formula; symmetry; method; result
PtTi3O8; Pmmm; HSE06; magnetic moment per atom 0.00 μ_B/atom
Pd8PtCu2; C2/m; r2SCAN; "palladium 4d density of states at the Fermi energy per eV per palladium atom 1.31; platinum 5d density of states at the Fermi energy per eV per platinum atom 1.56; copper 3d density of states at the Fermi energy per eV per copper atom 0.34"